crystal; symmetry; case; functional; remark; result
monoclinic VTa2LaO9(10-2); P2_1, No. 4; on: anion; r²SCAN; -; energy of adsorption E_ad of H bound to an anion -0.97 eV
tetragonal Ni8Fe4Y; I4/mmm, No. 139; -; r²SCAN; -; "Y 4d electron count per atom (filled states) 2.3; occupied Y 4d band center relative to the Fermi level -3.03 eV; Fe 3d electron count per atom (filled states) 6.7; occupied Fe 3d band center relative to the Fermi level -3.22 eV; Ni 3d electron count per atom (filled states) 8.8; occupied Ni 3d band center relative to the Fermi level -2.42 eV"
amorphous Al2SiO5; -; N on O's site, mean over sites; HSE; "this method missed its lab check; a learned potential made the glass; HSE06 spreads holes too much in silica; only 2 of 6 sites gave a value"; "E_vert(+1→0) referenced to the valence band maximum 5.59 eV; vertical (Franck–Condon) +1 → 0 transition level below the CBM 0.13 eV"
orthorhombic AuTh4As3; Cmcm, No. 63; -; r2SCAN+rVV10; -; cell volume per atom 26.8 Å³ per atom
monoclinic MoLa2N4(011); P2_1/c, No. 14; N termination above N and LaN; r²SCAN; -; out-of-plane displacement of outer nitrogen atoms (positive away from the slab centre) -0.18 Å
Ag2NiGeS4; P1; -; r²SCAN; -; "B/G ratio 3.75; compressional wave velocity 4.30 km s⁻¹; transverse elastic wave velocity v_t 1.91 km s⁻¹; Debye velocity 2.15 km s⁻¹; Debye characteristic temperature 233 K; κ_L,min 0.60 W/m·K"
hexagonal RuSc3Y3Te2; P-62m, No. 189; -; r²SCAN; -; "electric field gradient V_zz at Ru 8.36 ×10²¹ V/m²; η_Q(Ru) 0.00; magnitude of the Ru quadrupole coupling constant 93.0 MHz; frequency of the uppermost Ru NQR line 27.9 MHz; electric field gradient V_zz at Te -9.77 ×10²¹ V/m²; η_Q(Te) 0.00"
monoclinic C10H10Cl4N2Pt; C2/m, No. 12; 6 GPa; HSE06+D3(BJ); doubtful; harmonic average of the effective mass of holes over crystal directions 2.834 m_e
orthorhombic ScOCl; Pmmn, No. 59; atomically thin sheet, 3 layers thick; SevenNet-l3i5+D3(BJ) (machine-learned potential); -; energy of cleavage 0.22 J/m^2
tetragonal SnCa3S4; P4/mmm, No. 123; -; r2SCAN shifted to the HSE06 gap; -; "static refractive index n(0) 3.01; optical dielectric constant 9.08; refractive index n (λ = 589 nm) 3.06; optical birefringence (λ → ∞) 0.749; Δn at 589 nm 0.560; direct absorption onset at α = 1 μm⁻¹ 0.75 eV"
monoclinic AlFeSb6; C2/m, No. 12; -; r2SCAN+rVV10; -; ΔE_f 0.04 eV/atom
Mg3Cu4Ga4; Immm; -; r²SCAN; -; "imaginary part of the interband dielectric function at 3 eV 12; imaginary part of the interband dielectric function at 5 eV 3.9"
rhombohedral MoLa3O6; R-3, No. 148; -; r2SCAN+U; -; bulk modulus 124 GPa
tetragonal Zn2La4O; I4/mmm, No. 139; -; r²SCAN; -; "bare plasma frequency ω_pl 2.38 eV; rms band velocity at the Fermi level 3.73 ×10⁵ m/s; figure of merit ρ_0λ 33.9 ×10⁻¹⁶ Ω m²; min. plasma freq. 2.34 eV; largest principal value of ω_p 2.45 eV; ρ_0λ along the best axis 33.1 ×10⁻¹⁶ Ω m²"
trigonal CaPtP2O8; P-3, No. 147; -; r²SCAN; -; "electron density-of-states effective mass 16 m_e; 300 K effective density of conduction-band states N_C 1.6e+21 per cm³; gap to the next-higher conduction band 0.00 eV; m_h 4.4 m_e; valence band DOS mass 8.5 m_e; N_V (300 K) 6.2e+20 per cm³"
tetragonal Al3InAs4; I-42m, No. 121; -; M08-HX; -; computed band gap 3.96 eV